Calculated properties

r²SCAN run on ordered Mg0.5Cd0.5GeP2 [I-4] finished: specific heat (300 K) = 0.435 J g⁻¹ K⁻¹
r²SCAN run on Zr2W2C3 [C2/m] finished: reflectivity (450 nm) = 47 %, reflectivity (550 nm) = 50 %, reflectivity (633 nm) = 48 %, reflectivity (650 nm) = 49 %
r²SCAN+U+rVV10 run on K2LiCu2Cl6 [C2/m] finished: dNN(Cu–Cl) = 2.18 Å, dNN(Li–Cl) = 2.52 Å, dNN(K–Cl) = 3.11 Å
r²SCAN run on GdAg6O8Cl [Fm-3m] finished: saturation magnetisation μ_0M_s = 0.32 T, spin polarization at the Fermi level = -2 %
DD-RSH-CAM run on SrLa2O2F4 [I4/mmm] finished: calculated electronic band gap = 6.18 eV
r²SCAN+U run on CuNiO2 [C2/m] finished: G = 71 GPa, tensile modulus = 188 GPa
r²SCAN+rVV10 run on C5H8CuO5 [P21/c] finished: Cu magnetic moment = 0.70 μB
r²SCAN run on Rb2Zn3BeF12 [R-3m] finished: unscreened plasma frequency = 1.28 eV, RMS Fermi velocity = 1.82 ×10⁵ m/s, ρλ = 59.0 ×10⁻¹⁶ Ω m², smallest intraband plasma frequency = 1.27 eV, maximum Drude plasma frequency = 1.30 eV, electrical resistivity times electron mean free path (ρ·λ) for transport along the best axis = 54.2 ×10⁻¹⁶ Ω m²
HSE06 run on InB4NP4 [R3m] finished: E_f = -0.35 eV/atom
r²SCAN run on W2Be17 [R-3m] finished: avg. Im ε_inter for λ from 800 to 2500 nm = 41
r²SCAN run on PtGa2/GaP(001) finished: areal energy density of the interface = 0.98 J/m²
HSE06 run on Dy(CN2)F [Cmcm] (remark: 4f levels left out) finished: calculated min. direct gap = 4.08 eV, calculated SOC-corrected band gap = 4.06 eV
PBEsol run on Sr2Ir [C2/m] finished: R(589 nm) = 44.06 %, refractive index n (λ = 589 nm) = 2.820, imaginary part of the refractive index at 589 nm = 2.360, refractive index n (λ = 193 nm) = 1.015, imaginary part of the refractive index at 193 nm = 1.316, lowest optical phonon frequency at Γ (imaginary shown as negative) = 44.09 1/cm
r²SCAN run on TiCr2Al5 [I4/mmm] finished: dNN(Cr–Al) = 2.65 Å, dNN(Ti–Al) = 2.80 Å
HSE06+SOC run on HfSnSi2O7 [C2], p-type transport finished: maximum power factor per unit relaxation time (PF/τ) at 300 K = 13 ×10¹⁰ W/(m K² s), maximum power factor per unit relaxation time (PF/τ) at 600 K = 26 ×10¹⁰ W/(m K² s), maximum power factor per unit relaxation time (PF/τ) at 900 K = 30 ×10¹⁰ W/(m K² s)
r²SCAN run on Mg2Pd3Ga9 [C2/c] finished: 4d-projected electron count per Pd site in the occupied bands = 9.3, occupied Pd 4d band center relative to the Fermi level = -4.02 eV, 4s-projected electron count per Ga site in the occupied bands = 1.2, occupied Ga 4s band center relative to the Fermi level = -6.36 eV, 4p-projected electron count per Ga site in the occupied bands = 2.2, occupied Ga 4p band center relative to the Fermi level = -3.89 eV
r²SCAN+rVV10 shifted to the HSE06 gap run on RbAgSrCl4 [P21/m] finished: static refractive index n(0) = 1.71, optical dielectric constant = 2.91, refractive index n (λ = 589 nm) = 1.73, double refraction at long wavelengths = 0.045, refractive-index anisotropy at 589 nm = 0.048, constringence = 42
r²SCAN with HSE06 band edges run on Cs2PtC2 [P-3m1], P atom occupying a C lattice site (PC) finished: (+/0) thermodynamic transition level above the valence band edge = 1.09 eV, donor ionization energy (+/0) = 0.84 eV, acceptor ionization energy (0/-) = 1.75 eV, (0/-) thermodynamic transition level below the conduction band edge = 0.18 eV
r²SCAN+rVV10 run on ordered ZrSe1.5S0.5 [Pmn21] finished: stiffness matrix element C44 = 6.6 GPa, stiffness matrix element C55 = 7.0 GPa, stiffness matrix element C66 = 47.1 GPa
r²SCAN+rVV10 run on Cmcm ZrSi(010) on Fm-3m GeTe(100) finished: shortest nearest-neighbour distance across the interface = 2.54 Å, interface dipole potential = 0.129 eV
r²SCAN+rVV10 run on Hf(BH4)4 [P-43m] finished: average Bader volume per Hf atom = 11.0 Å³, average Bader volume per B atom = 4.0 Å³, average Bader volume per H atom = 10.1 Å³
rev-vdW-DF2 run on Li2BeSnSe4 [I-4], at 0.5 GPa finished: hole effective mass mh* harmonically averaged over directions = 0.514 m_e
r²SCAN run on Mg2Pd2Zn3 [C2/m] finished: DOS at EF = 0.25 per eV per atom
LDA run on AlB2-type ScB2 [P6/mmm] finished: calculated electronic band gap = 0.00 eV; vs expt.: band gap = 0 eV (a metal, no gap)